r²SCAN run on Cu₂Pd₉Hf [P4/mmm] finished: Cu NQCC (absolute value) = 0.217 MHz, max. NQR freq. (Cu) = 0.109 MHz
r²SCAN+rVV10 run on ULaKS₄ [Imma] finished: La NQCC (absolute value) = 60.7 MHz, max. NQR freq. (La) = 12.9 MHz
r²SCAN run on TiRh3Zn2 [P4/mmm] finished: Zn NQCC (absolute value) = 0.687 MHz, max. NQR freq. (Zn) = 0.206 MHz
r²SCAN+U run on perovskite CuRbF₃ [I4/mcm] finished: Cu NQCC (absolute value) = 107 MHz, max. NQR freq. (Cu) = 55.3 MHz
r²SCAN+rVV10 run on Rb2TaOCl5 [I4mm] finished: Ta NQCC (absolute value) = 2705 MHz, max. NQR freq. (Ta) = 580 MHz, V_zz(O) = -6.09 ×10²¹ V/m², asymmetry parameter of the electric field gradient at O = 0.00, O NQCC (absolute value) = 3.77 MHz, max. NQR freq. (O) = 1.13 MHz
r²SCAN run on Sn₃Pd₄CaBa₂ [P-4m2] finished: Ca NQCC (absolute value) = 3.84 MHz, max. NQR freq. (Ca) = 0.824 MHz
r²SCAN run on MnPd6Sb2 [C2/m] finished: Sb NQCC (absolute value) = 51.5 MHz, max. NQR freq. (Sb) = 14.7 MHz
r²SCAN+U run on MnBiSbO₆ [P4₂nm] finished: Mn NQCC (absolute value) = 24.5 MHz, max. NQR freq. (Mn) = 7.07 MHz, V_zz(Sb) = 6.74 ×10²¹ V/m², asymmetry parameter of the electric field gradient at Sb = 0.01, Sb NQCC (absolute value) = 88.4 MHz, max. NQR freq. (Sb) = 26.5 MHz
r²SCAN run on AlZn₂PdIr₂Zr₃ [Amm2] finished: Zn NQCC (absolute value) = 7.93 MHz, max. NQR freq. (Zn) = 2.31 MHz, V_zz(Al) = 0.92 ×10²¹ V/m², asymmetry parameter of the electric field gradient at Al = 0.40, Al NQCC (absolute value) = 3.28 MHz, max. NQR freq. (Al) = 0.955 MHz
r²SCAN+rVV10 run on C₂₈H₂₄N₂O₂S [C2] finished: N NQCC (absolute value) = 4.75 MHz, max. NQR freq. (N) = 3.62 MHz, V_zz(S) = -28.2 ×10²¹ V/m², asymmetry parameter of the electric field gradient at S = 0.59, S NQCC (absolute value) = 47.3 MHz, max. NQR freq. (S) = 25.0 MHz
r²SCAN+U run on InCrO4 [Cmcm] finished: Cr NQCC (absolute value) = 25.4 MHz, max. NQR freq. (Cr) = 12.8 MHz
r²SCAN+rVV10 run on Al₂CoSe₄ [R-3m] finished: Al NQCC (absolute value) = 8.15 MHz, max. NQR freq. (Al) = 2.45 MHz
r²SCAN run on NiMg₂ [I4/mmm] finished: Ni NQCC (absolute value) = 5.26 MHz, max. NQR freq. (Ni) = 2.63 MHz
r²SCAN run on BiPt₄Pd₄ [I4/mmm] finished: Bi NQCC (absolute value) = 17.0 MHz, max. NQR freq. (Bi) = 2.83 MHz
r²SCAN+U run on PuK₃Rb₃I₈ [R-3m] finished: K NQCC (absolute value) = 0.645 MHz, max. NQR freq. (K) = 0.338 MHz
r²SCAN run on ZnNi₄La [Cmmm] finished: Zn NQCC (absolute value) = 19.8 MHz, max. NQR freq. (Zn) = 5.26 MHz